Calculated properties

With r2SCAN+SOC, we obtain for AlCaPt [P4/nmm] a unit-cell volume of 125.3 Å³, a number of atoms in the cell of 6 and a volume per atom of 20.88 Å³.

Calculations on CdSeSnTe [P4/mmm] with DFT (PBEsol) yield a unit-cell volume of 106.9 Å³ and a number of atoms in the cell of 4.